Calculated properties

With r2SCAN, we obtain for Er3 Hg2 Li1 (Cmmm) (remark: 4f levels left out) an energy above the convex hull of 53 meV per atom, a total density of states (TDOS) at E_F of 0.93 per eV per atom, a bare linear specific-heat coefficient γ_b of 13.14 mJ/(mol K²), a theoretical density of 10.37 g/cm3 and a spin-orbit-corrected formation energy per atom of -0.419 eV per atom.

Calculations on Ca1 Cu1 Ni1 Si1 (R3m) with r2SCAN yield an energy above the convex hull of 17 meV per atom, a crystal binding energy relative to isolated atoms of 4.27 eV per atom, a total density of states (TDOS) at E_F of 0.38 per eV per atom, a bare linear specific-heat coefficient γ_b of 3.60 mJ/(mol K²) and a theoretical density of 4.56 g/cm3.

Calculations on Ge1 In4 Po1 Sb2 (I-42m) with r²SCAN+rVV10 yield an energy above the convex hull of 12 meV per atom, a crystal binding energy relative to isolated atoms of 3.00 eV per atom, a total density of states (TDOS) at E_F of 0.002 per eV per atom, a bare linear specific-heat coefficient γ_b of 0.032 mJ/(mol K²), a theoretical density of 5.98 g/cm3 and a spin-orbit-corrected formation energy per atom of -0.144 eV per atom.

Calculations on CaPdAuGa2 (P4/nmm) with r2SCAN yield an energy above the convex hull of 22 meV per atom, a crystal binding energy relative to isolated atoms of 3.76 eV per atom, a total density of states (TDOS) at E_F of 0.39 per eV per atom, a bare linear specific-heat coefficient γ_b of 4.65 mJ/(mol K²), a theoretical density of 8.30 g/cm3 and a spin-orbit-corrected formation energy per atom of -0.718 eV per atom.

Calculations on Al3 Cu1 Ir2 Sc3 (P-62m) with r2SCAN yield an energy above the convex hull of 94 meV per atom, a crystal binding energy relative to isolated atoms of 5.37 eV per atom, a total density of states (TDOS) at E_F of 0.66 per eV per atom, a bare linear specific-heat coefficient γ_b of 14.04 mJ/(mol K²), a theoretical density of 7.32 g/cm3 and a spin-orbit-corrected formation energy per atom of -0.804 eV per atom.

With r2SCAN, we obtain for Al4 Ge2 Mo1 W2 (C2) an energy above the convex hull of 55 meV per atom, a crystal binding energy relative to isolated atoms of 5.00 eV per atom, a total density of states (TDOS) at E_F of 0.29 per eV per atom, a bare linear specific-heat coefficient γ_b of 6.12 mJ/(mol K²), a theoretical density of 8.81 g/cm3 and a spin-orbit-corrected formation energy per atom of -0.132 eV per atom.

With r2SCAN, we obtain for MgPd6Si4 (P-6m2) an energy above the convex hull of 15 meV per atom, a crystal binding energy relative to isolated atoms of 4.70 eV per atom, a total density of states (TDOS) at E_F of 0.29 per eV per atom, a bare linear specific-heat coefficient γ_b of 7.6 mJ/(mol K²) and a theoretical density of 7.84 g/cm3.

With r2SCAN, we obtain for Eu2MgNpO6 (P-1) an energy above the convex hull of 77 meV per atom, a crystal binding energy relative to isolated atoms of 5.99 eV per atom, a total density of states (TDOS) at E_F of 0.97 per eV per atom, a bare linear specific-heat coefficient γ_b of 22.8 mJ/(mol K²), a theoretical density of 8.13 g/cm3 and a spin-orbit-corrected formation energy per atom of -3.272 eV per atom.